{"compound": "AuAg4", "space_group": "I4/mmm", "method": "GGA-PBEsol", "volume of the conventional unit cell [Å³]": 167.0, "number of formula units Z": 2}
{"compound": "Sr2Cu2ZnO2Se2", "space_group": "I4/mmm", "method": "HSE", "volume of the conventional unit cell (Z = 2) [Å³]": 305.4}
{"compound": "SnCu5As", "space_group": "#123", "method": "r²SCAN", "volume of the conventional unit cell [Å³]": 101.9, "number of formula units Z": 1, "volume per atom [Å³]": 14.55}
{"compound": "ThY3P4", "space_group": "#65", "method": "r²SCAN", "volume of the conventional unit cell [Å³]": 376.6, "number of atoms in the cell": 16, "volume per atom [Å³]": 23.54}
{"compound": "Ni3MoAs3", "space_group": "#55", "method": "r²SCAN+rVV10", "volume of the conventional unit cell (Z = 4) [Å³]": 395.4}
{"compound": "La2FeTe", "space_group": "R-3m", "method": "SevenNet-l3i5 (machine-learned potential)", "volume of the conventional unit cell (hexagonal axes) [Å³]": 365.2, "number of formula units Z": 3, "volume per atom [Å³]": 30.43}
{"compound": "Cu2AgAsO4", "space_group": "#121", "method": "GGA-PBEsol", "volume of the conventional unit cell (16 atoms) [Å³]": 199.3}
{"compound": "Sn4Si9C", "space_group": "Cm", "method": "HSE", "volume of the conventional unit cell (28 atoms) [Å³]": 603.9}
{"compound": "BaSrSn2Zn2Sb4", "space_group": "Cm", "method": "MACE-MPA-0 (machine-learned potential)", "volume of the conventional unit cell [Å³]": 616.2, "number of formula units Z": 2, "volume per atom [Å³]": 30.81}
{"compound": "ScAl3Ge2Se2", "space_group": "I4/mmm", "method": "r²SCAN", "volume of the conventional unit cell (16 atoms) [Å³]": 315.2, "volume per atom [Å³]": 19.70}
{"compound": "HfZrTa2Si2", "space_group": "Fmm2", "method": "r²SCAN+SOC", "volume of the conventional unit cell [Å³]": 413.0, "number of formula units Z": 4, "volume per atom [Å³]": 17.21}
{"compound": "CdSrLi8B4O12", "space_group": "#10", "method": "GGA-PBE", "volume of the conventional unit cell (Z = 1) [Å³]": 274.4}
{"compound": "Hg2Mg5S4Se3", "space_group": "R3m", "method": "r²SCAN", "volume of the conventional unit cell (hexagonal axes) [Å³]": 1054, "number of formula units Z": 3}
{"compound": "TiFeBiSrO6", "space_group": "#7", "method": "r²SCAN+U", "volume of the conventional unit cell [Å³]": 245.8, "number of formula units Z": 2}
{"compound": "HgCdS2", "space_group": "#115", "method": "Stillinger-Weber (force field)", "volume of the conventional unit cell [Å³]": 99.93, "number of formula units Z": 1}
{"compound": "AlZnFe2", "space_group": "#119", "method": "r²SCAN", "volume of the conventional unit cell [Å³]": 101.6, "number of atoms in the cell": 8}
{"compound": "Nb2CuS5O", "space_group": "#1", "method": "r²SCAN", "volume of the conventional unit cell [Å³]": 191.9, "number of atoms in the cell": 9}
{"compound": "Ga3BN2P2", "space_group": "#156", "method": "SevenNet-l3i5 (machine-learned potential)", "volume of the conventional unit cell [Å³]": 108.9, "number of formula units Z": 1}
{"compound": "CuSr", "space_group": "#221", "method": "PET-OMAD-S (machine-learned potential)", "volume of the conventional unit cell (2 atoms) [Å³]": 50.58}
{"compound": "AlMn5Ge2", "space_group": "#63", "method": "r²SCAN", "volume of the conventional unit cell [Å³]": 453.1, "number of atoms in the cell": 32}
{"compound": "Ca2H3PO6", "space_group": "#189", "method": "MACE-MPA-0 (machine-learned potential)", "volume of the conventional unit cell [Å³]": 134.4, "number of formula units Z": 1}
{"compound": "LaBi2", "space_group": "Cmce", "method": "r²SCAN", "volume of the conventional unit cell [Å³]": 806.6, "number of formula units Z": 8}
{"compound": "Pb3C2Ge", "space_group": "#156", "method": "PET-OMat-S (machine-learned potential)", "volume of the conventional unit cell (6 atoms) [Å³]": 140.9, "volume per atom [Å³]": 23.48}
{"compound": "ZnIrNi3", "space_group": "#14", "method": "r²SCAN", "volume of the conventional unit cell (Z = 4) [Å³]": 236.4}
{"compound": "Pt3PdTi4Ge4", "space_group": "#215", "method": "GGA-PBEsol", "volume of the conventional unit cell [Å³]": 206.5, "number of formula units Z": 1, "volume per atom [Å³]": 17.20}
{"compound": "NbSc2KO6", "space_group": "#12", "method": "r²SCAN", "volume of the conventional unit cell [Å³]": 502.2, "number of atoms in the cell": 40, "volume per atom [Å³]": 12.56}
{"compound": "AlBaSiH", "space_group": "#156", "method": "r²SCAN", "volume of the conventional unit cell [Å³]": 84.84, "number of atoms in the cell": 4, "volume per atom [Å³]": 21.21}
{"compound": "fluorite-type CoSi2", "space_group": "Fm-3m", "method": "DFT-LDA", "volume of the conventional unit cell [Å³]": 147.7, "number of formula units Z": 4}
{"compound": "In4GaSb4As", "space_group": "Imm2", "method": "SevenNet-0 (machine-learned potential)", "volume of the conventional unit cell [Å³]": 674.7, "number of formula units Z": 2}
{"compound": "W2Pd", "space_group": "P4/nmm", "method": "HSE", "volume of the conventional unit cell (Z = 2) [Å³]": 92.28, "volume per atom [Å³]": 15.38}
{"compound": "Ni5Ge", "space_group": "#65", "method": "GGA-PBEsol", "volume of the conventional unit cell [Å³]": 128.9, "number of formula units Z": 2}
{"compound": "perovskite-type RbNbO3", "space_group": "Amm2", "method": "r²SCAN+U", "volume of the conventional unit cell (Z = 2) [Å³]": 137.9}